First-principles data

Within RPA@r2SCAN, Al₂Ag₂STe₃ (space group P1) (P1 ordered phase, 50% dissimilar pairs) is found to have an energy relative to the C2 order of -0.038 meV/atom.
Within r2SCAN+rVV10, a SiO₂ (001) (I-42d)/orthorhombic ScAlN₂ (010) [wurtzite (10-10)] stack is found to have a shortest distance across of 1.72 Å.
A Hf vacancy next to a W substitutional on Hf in ZrHfO₄ (space group Pc) (ordered mixed crystal) was studied in HSE06 (remark: the host may rearrange around W_Hf–v_Hf(+1); W_Hf–v_Hf can rearrange into a lower defect; a level of W_Hf–v_Hf may be missing), where its metastable transition level above valence band (+1/0) equals 1.64 eV and its metastable transition level below conduction band (+1/0) equals 3.95 eV.
CN (space group Pnnm) was studied in r²SCAN, where its Debye mean of the sound speeds equals 10.78 km/s, its highest sound speed in any direction equals 18.86 km/s, its lowest sound speed in any direction equals 7.63 km/s, its acoustic impedance of a polycrystal equals 53.9 MRayl and its least lattice thermal conductivity at 300 K by Cahill's model equals 1.86 W/(m K).
Within r²SCAN, Rh₃HfY₂ (space group P-3m1) (remark: metallic, and in good metals electrons carry most of the heat) is found to have a bulk over shear modulus of 4.21, a longitudinal sound speed of 4.30 km/s, a transverse sound speed of 1.83 km/s, a mean sound speed of 2.06 km/s, a Debye temperature of 230 K and a minimum lattice thermal conductivity of 0.62 W/(m K).
The (100) surface of Hg3ZnSe4 (space group I-42m) (6.0 Å film) was studied in LDA, where its computed smallest direct gap equals 1.221 eV.
Zn₃Se₂O (space group Cmc2₁) was studied in PET-MAD-S 1.6+D3(BJ) (machine-learned potential), where its shear modulus (Hill average) equals 33.68 GPa, its Young's modulus (Hill average) equals 89.44 GPa, its highest zone-centre vibration of the computed cell equals 462.3 cm⁻¹, its energy of mixing from ZnO and ZnSe in the P63mc structure equals 66.89 meV/atom, its Poisson's ratio (Hill average) equals 0.328 and its longitudinal speed of sound in a polycrystal equals 4.806 km/s.
Hole-type charge carriers in orthorhombic SnSrO₃ (space group Pnma) was studied in r2SCAN with spin–orbit coupling, where its Seebeck coefficient at 600 K (doping 1e+18 per cm³) equals 772 μV/K, its Seebeck coefficient at 600 K (doping 1e+19 per cm³) equals 574 μV/K, its Seebeck coefficient at 600 K (doping 1e+20 per cm³) equals 377 μV/K and its Seebeck coefficient at 600 K (doping 1e+21 per cm³) equals 189 μV/K.
CoNi4Zn3 (space group P4/mmm) was studied in r2SCAN with spin–orbit coupling, where its orbital moments (spins along c, Co) equals 0.084 μB and its orbital moments (spins along a, Co) equals 0.078 μB.
Within HSE06, a C substitutional on O in CaO₂ (space group C2/c) is found to have a transition level above valence band (+2/0) of 1.80 eV and a transition level below conduction band (+2/0) of 3.51 eV.
AlIn₃PAs₃ (space group R3m) (uniaxial strain ε = +3% along [1-100]) was studied in MACE-MPA-0 (machine-learned potential), where its lowest optical phonon at the zone centre (negative if imaginary) equals 37.00 cm⁻¹.
Within r2SCAN+rVV10, a tetragonal Ga₂AsP (100) [zincblende (110)]/cubic PbSe (100) stack, lattice match 3 is found to have a work of separation of 0.442 J/m², a shortest distance across of 2.51 Å and an interface dipole of 0.681 eV.
Zn₃LaN₃ (space group P6₃/mmc) was studied in r2SCAN shifted to the HSE06 gap, where its refractive index at 589 nm (across c) equals 2.93 and its refractive index at 589 nm (along c) equals 2.79.
SnNpCs₂Te₄ (space group P2/m) was studied in r2SCAN+rVV10, where its electrons per atom (filled shells, Cs 5p) equals 6.0, its band centre from the valence band top (filled shells, Cs 5p) equals -9.11 eV, its electrons per atom (filled shells, Np 6d) equals 2.3, its electrons per atom (filled shells, Np 5f) equals 4.0, its band centre from the valence band top (filled shells, Np 5f) equals -1.28 eV and its electrons per atom (filled shells, Sn 5s) equals 1.9.
Within TASK, a Mg substitutional on Si (site 2 of 4) in SiO₂ (space group P1) (substituted fraction x = 1/8) is found to have a net spin moment of the cell of 2 μB, a largest spin moment on one atom of 0.641 μB and a median energy of the optical transitions of 2.814 eV.
Interstitial C in HfZr4N (space group C2/c) was studied in r²SCAN, where its binding energy of one added C atom equals 1.91 eV, its volume that one added C atom takes up equals 5.5 Å³ and its change of the cell's net moment with one C atom added equals 0.00 μB.